| Compound | Space group | Theory | Result |
|---|---|---|---|
| gamma-nitrogen | - | r²SCAN+rVV10 | in-plane (ab) hole effective mass 4.9 m_0; hole eff. mass (c direction) 33 m_0 |
| RuBi$_{2}$LiO$_{6}$ | P2$_{1}$/c | r2SCAN meta-GGA | hole effective mass at 14° from the c* axis 0.69 m_0; hole effective mass along b 0.73 m_0; hole effective mass at 14° from the a axis 1.5 m_0 |
| C$_{24}$H$_{30}$Cd$_{2}$N$_{2}$O$_{10}$ | P$\bar{1}$ | r²SCAN+rVV10 | hole effective mass at 15° from the a axis 7.2 m_0; hole mass m$_{h}$ at 18° off the b-axis 15 m_0; hole effective mass at 13° from the c* axis 38 m_0 |
| Np$_{3}$K$_{2}$RbS$_{8}$ | Cm | r²SCAN+rVV10 | hole effective mass at 7° from the a axis 4.3 m_0; hole effective mass along b 5.9 m_0; hole effective mass at 7° from the c* axis 19 m_0 |
| Hg$_{3}$(SO$_{4}$)$_{2}$(OH)$_{2}$·H$_{2}$O | C2/c | r²SCAN+rVV10 | hole effective mass at 4° from the a axis 2.9 m_0; hole effective mass along b 6.1 m_0; hole effective mass at 4° from the c* axis 6.8 m_0 |
| LiMn$_{2}$P$_{2}$O$_{8}$ | P2$_{1}$ | r²SCAN+U | hole eff. mass (c direction) 1.3 m_0 |
| Pu$_{3}$PtNa$_{3}$S$_{8}$ | R$\bar{3}$m | r2SCAN meta-GGA | in-plane (ab) hole effective mass 42 m_0 |
| Li2BiSbTe4 | P2/m | r²SCAN+rVV10 | hole eff. mass (c direction) 0.57 m_0; hole effective mass along b 0.62 m_0; m$_{h}$* normal to the bc plane 0.69 m_0 |
| C$_{22}$H$_{24}$N$_{4}$O$_{8}$ | P$\bar{1}$ | r²SCAN+rVV10 | hole effective mass along a direction 2° from [1$\bar{1}$$\bar{1}$] 5.8 m_0; effective hole mass along a direction tilted 20° from the normal to the b–c plane 24 m_0 |
| NpAuNa$_{2}$O$_{6}$ | C2/m | r2SCAN meta-GGA | hole effective mass along b 1.4 m_0; hole eff. mass (c direction) 1.4 m_0 |
| PbFe2F8 | I-42m | r²SCAN+U | in-plane (ab) hole effective mass 1.7 m_0; hole eff. mass (c direction) 11 m_0 |
| Cu$_{2}$Mn$_{2}$Sr$_{3}$As$_{4}$ | P$\bar{3}$m1 | r2SCAN meta-GGA | in-plane (ab) hole effective mass 0.20 m_0; hole eff. mass (c direction) 2.5 m_0 |
| InZnCsAs$_{2}$ | C2/m | r²SCAN+rVV10 | hole effective mass along b 0.22 m_0; hole effective mass at 2° from the a axis 2.6 m_0; hole effective mass at 2° from the c* axis 8.5 m_0 |
| Ta$_{2}$La$_{3}$N$_{5}$Se$_{2}$ | I4/mmm | r2SCAN meta-GGA | in-plane (ab) hole effective mass 0.31 m_0; hole eff. mass (c direction) 2.5 m_0 |
| C$_{6}$H$_{4}$Br$_{2}$ClN | P2$_{1}$/c | r²SCAN+rVV10 | hole effective mass along b 2.6 m_0; hole eff. mass (c direction) 2.8 m_0 |
| Hf$_{2}$BaO$_{5}$ | C2/m | r2SCAN meta-GGA | hole effective mass along b 3.2 m_0; hole eff. mass (c direction) 3.3 m_0 |